Within BLYP, Na2GeMoN4 (I-4) (+1.6% strain along [001], no Poisson relaxation) is found to have a calculated band gap of 1.73 eV.

NaZnSiO3(OH) (P212121) was studied in DFT (r2SCAN), where its energy above hull equals 0.0 meV/atom, its cohesive energy equals 4.78 eV/atom and its density equals 3.27 g/cm³.